Ag2HgSCl2 (Cmc2_1, no. 36) | r2SCAN+rVV10 | field gradient Vzz (Ag) 8.70 ×10²¹ V/m² | field gradient's asymmetry (Ag) 0.69 | field gradient Vzz (S) -9.49 ×10²¹ V/m² | field gradient's asymmetry (S) 0.16 | quadrupole coupling size (S) 15.9 MHz | highest NQR line (S) 8.00 MHz